* Ag6Se2S (space group P42/mnm): r2SCAN splitting of the top two valence bands 0.00 eV
* RbBiTe2 (space group R-3m): r²SCAN+rVV10 splitting of the top two valence bands 0.07 eV
* BrK2N3 (space group P4/mbm, No. 127): r2SCAN splitting of the top two valence bands 0.47 eV
* LaNa2ScTe4 (space group P2/m, No. 10): r²SCAN+rVV10 splitting of the top two valence bands 0.00 eV